Nb2Ca4O9 (P-3c1)
functional: r²SCAN
remark: with a line 86% as strong at 328 cm⁻¹
frequency of the most intense Raman mode in the 120–400 cm⁻¹ range: 208 cm⁻¹